Calculated properties

Formula & Space group & Case & Functional & Result \\
\hline
TcZnF6 & P-31c & - & r²SCAN & spacing between the uppermost valence band and the next one of like spin 0.00 eV \\
CuCr3P4O16 & Pm & at 300 K & r2SCAN+U & phonon frequency below which 50% of the heat is carried 71 cm-1; phonon frequency below which 90% of the heat is carried 152 cm-1 \\